Pd (110) [Fm-3m] contact to Mg3P2 (110) [Ia-3]
functional: r2SCAN+rVV10 with HSE06 band edges
remark: this method failed a lab check: a barrier's change between two metals on one substrate
electron Schottky barrier: 0.700 eV
hole Schottky barrier: 1.53 eV

CaCuTeF [P4/nmm], +1.5% biaxial strain in the (001) plane
functional: PBEsol
frequency of the lowest Γ-point optical mode (negative values denote imaginary frequencies): 31.95 cm⁻¹

Co5RhO8 [R-3m]
functional: r2SCAN+U
largest local spin moment inside an integration sphere: 2.46 Bohr magnetons

C3H6Cl6Si3 [P-1], at 2 GPa
functional: HSE06+D3(BJ)
remark: without LO-TO splitting
top zone-centre optical mode: 3161 cm⁻¹

Au2ZnSb [C2/m]
functional: r²SCAN
ε_2 at 3 eV excluding the intraband (Drude) term: 8.5
ε_2 at 5 eV excluding the intraband (Drude) term: 5.3

BeSiAsP [Cc], Ni at the Si position
functional: r2SCAN, against HSE06's band edges
donor transition level below the conduction band minimum: 1.49 eV
E_A − E_V: 0.63 eV
deepest defect energy level (above the VBM or below the CBM, whichever is closer): 0.63 eV

Ba6Sb3P [P2_1/c]
functional: r2SCAN+rVV10
G-modulus: 9.6 GPa
Young's modulus: 25.8 GPa
Poisson ratio: 0.34
density: 4.51 g/cm³
bulk modulus of elasticity: 25.0 GPa
universal anisotropy: 0.85

InGeP [P3m1], -0.75% biaxial strain in the (0001) plane
functional: PBEsol
E(ε) − E(0): 1.314 meV/atom
half-trace of the in-plane stress tensor (compression negative): -1.062 GPa